With r2SCAN+D3(BJ), we obtain for γ-gallium selenide a unit cell volume (hexagonal axes, Z = 6) of 294.0 Å³.
With HISS, we obtain for Ba₃HfZr₂Sb₆ (C2/m) a unit cell volume of 774.7 Å³ and a number of formula units Z of 2.